{"compound": "Au1 Hf1 Zn1", "space_group": "P63/mmc, #194", "method": "r²SCAN", "free-carrier plasma energy without interband screening [eV]": 5.79, "lowest unscreened intraband plasma energy over electric-field directions [eV]": 4.08, "energy of the lowest plasmon mode [eV]": 14.09, "Q_LSP (−ε′/ε″) at 633 nm": 0.11, "solar absorptance at zero transmittance [%]": 40, "fraction of daylight transmitted by a 10-nm-thick film [%]": 24}
{"compound": "MoCo3Al2", "space_group": "P4/mmm", "method": "r²SCAN", "average Bader volume per Mo atom [Å^3]": 14.1, "average Bader volume per Co atom [Å^3]": 15.9, "average Bader volume per Al atom [Å^3]": 5.2}
{"compound": "Cd1 Ga2", "space_group": "I4/mmm, #139", "method": "r²SCAN", "heat of formation [eV/atom]": 0.1}
{"compound": "Br3 Fe2 O1", "space_group": "C2/m, #12", "method": "r2SCAN+U+rVV10", "cell volume per atom [A^3/atom]": 22}
{"compound": "Br4 K1 Mn1 Tl1", "space_group": "P21/m, #11", "method": "r2SCAN+U+rVV10", "magnitude of the Mn spin magnetic moment with spin-orbit coupling [Bohr magnetons]": 4.39}
{"compound": "Au1 Na5 Sb2", "space_group": "R-3m, #166", "method": "r2SCAN+rVV10", "average Bader volume per Na atom [Å^3]": 11.1, "average Bader volume per Au atom [Å^3]": 44.7, "average Bader volume per Sb atom [Å^3]": 57.3}
{"compound": "LiTlFeBr4", "space_group": "I-4", "method": "r2SCAN+U+rVV10", "magnitude of the Fe spin magnetic moment with spin-orbit coupling [Bohr magnetons]": 3.57}
{"compound": "ordered Hg0.5Cd0.5S", "space_group": "P3m1, #156", "method": "r2SCAN+rVV10", "hull distance [meV atom⁻¹]": 25, "crystal binding energy relative to isolated atoms [eV/atom]": 2.55, "crystal density [g cm⁻³]": 6.18, "energy of formation including the spin-orbit interaction [eV/atom]": -0.494}
{"compound": "MgCuAl3", "space_group": "Pnma", "method": "r²SCAN", "abs(C_Q) for Cu [MHz]": 3.45, "highest nuclear quadrupole resonance frequency of copper [MHz]": 1.93}
{"compound": "Ca2OBrI", "space_group": "C2/m", "method": "AM05", "reciprocal of the direction-averaged inverse hole effective mass [m0]": 0.843}
{"compound": "P10 Si7 Sr1", "space_group": "P1, #1", "system": "As atom occupying a Si lattice site (As_Si), Wyckoff site 1a, x = 0.42, y = 0.3, z = 0.74", "method": "r2SCAN with HSE06 band edges", "unpaired-spin count for q = +1": 0.00, "unpaired-spin count for q = 0": 1}
{"compound": "MoO2 (100) (P21/c) on a Ba3MgNb2O9 (0001) (P-3m1) substrate", "method": "r2SCAN+rVV10", "minimum interfacial distance [Å]": 2.08, "potential step due to the interface dipole [eV]": 1.56}
{"compound": "ilmenite-type ZnMnO3(10-14)", "system": "outermost layer O, subsurface 2 O", "method": "r2SCAN+U", "displacement of surface oxygen atoms away from the middle of the slab [Å]": -0.06}
{"compound": "B2 O6 Sn1 Zn1", "space_group": "R-3, #148", "system": "300 K", "method": "r²SCAN", "lattice thermal conductivity [W/m·K]": 10, "isotopically pure κ_ph [W/m·K]": 11, "lattice thermal conductivity including grain-boundary scattering (100 nm grains) [W/m·K]": 6.6, "lattice thermal diffusivity α_L [mm²/s]": 3.8, "constant-volume volumetric heat capacity ρc_v [MJ/(m³ K)]": 2.69, "heat-capacity-weighted relative anharmonic linewidth (% of phonon frequency)": 1.2}
{"compound": "cesium tellurium iodide (Cs2TeI6)", "space_group": "Fm-3m, #225", "system": "Tb atom occupying a Te lattice site (Tb_Te)", "method": "r2SCAN+rVV10 with HSE06 band edges", "remark": "further charges may be stable", "unpaired electron count excluding 4f shells at charge 0": 1, "unpaired electron count excluding 4f shells at charge -1": 0.00}
{"compound": "Bi3 Ir1 O7", "space_group": "P-1, #2", "method": "HSE", "computed energy gap [eV]": 0.6}